Computed values

Formula & Space group & Method & Result \\
\hline
Au2Ga & Fm-3m & AM05 & E_f -0.10 eV per atom \\
B8O & Pm & r²SCAN + SOC & spin splitting of the valence band 0.00 meV; spin splitting ΔCB 0.00 meV \\
FrNb(AsO4)2 & C2/m & r²SCAN + SOC & spin splitting of the valence band 0.00 meV; linear spin-splitting coefficient for holes 0.00 eV Å; spin splitting ΔCB 0.00 meV; conduction-band spin-splitting coefficient α 0.00 eV Å \\
Ba2SnGe3 & Fmmm & r2SCAN & Vzz(Sn) -18.3 ×10²¹ V/m²; ηQ(Sn) 0.43 \\
Rb2TiCl4F2 & C2/m & r²SCAN+rVV10 shifted to the HSE06 gap & refractive index at 589 nm in a direction 9° from the a axis 1.67; RI at 589 nm (along b) 1.84; principal refractive index at 589 nm (axis nearly normal to the ab plane) 1.85 \\
MgCo2V2O8 & C2/m & r²SCAN+U and HSE06 & ν of the strongest IR band 670 cm^-1; IR intensity of the most intense mode 2540 km/mol; total IR intensity 9970 km/mol; highest polar longitudinal optical phonon frequency 922 cm^-1 \\
Pd8Ga2B & C2/m & r2SCAN & first-neighbor distance r(Pd–B) 2.09 Å; first-neighbor distance r(Pd–Ga) 2.46 Å \\
Pa8HfS17 & C2/m & r2SCAN & total magnetic moment per atom 0.38 μB/atom \\